First-principles data

With r²SCAN+rVV10, we obtain for triclinic iridium diselenide (IrSe$_{2}$) [P$\bar{1}$] a mean Bader basin volume (Ir) of 16.6 Å³ and a mean Bader basin volume (Se) of 23.8 Å³.